Ba8 Mn8 O21 (Pm) | r2SCAN+U | energy of formation -2.56 eV/atom
Al1 Hg1 I1 S1 (P3m1) | rVV10 (remark: without LO-TO splitting) | top optical phonon 427 cm-1